First-principles data

C10H15N5O4 in P21 by r2SCAN+rVV10 => G 7.9 GPa, Young's modulus E 20.8 GPa, Poisson ratio 0.32, theoretical density 1.60 g/cm³, bulk modulus 17.0 GPa, universal anisotropy factor AU 4.4
KAuZrS3 in P21/m by r2SCAN => n(K 3p) per atom summed over filled states 6.0, normalized first moment of the occupied K 3p projected density of states about the VBM -14.30 eV, n(Au 5d) per atom summed over filled states 9.5, normalized first moment of the occupied Au 5d projected density of states about the VBM -4.52 eV, n(Zr 4d) per atom summed over filled states 2.6, n(S 3p) per atom summed over filled states 4.8